Calculated properties

K<sub>2</sub>HgPt(CN)<sub>6</sub>·2H<sub>2</sub>O (No. 14) by r²SCAN+rVV10 => C 2p PDOS per atom integrated over occupied states 2.6, occupied C 2p band centre relative to the VBM -2.99 eV, O 2p PDOS per atom integrated over occupied states 5.0, occupied O 2p band centre relative to the VBM -2.98 eV, N 2p PDOS per atom integrated over occupied states 3.6, occupied N 2p band centre relative to the VBM -2.26 eV
SrNb<sub>8</sub>O<sub>14</sub> (No. 55) by DFT (r2SCAN) => heat of formation -2.77 eV atom⁻¹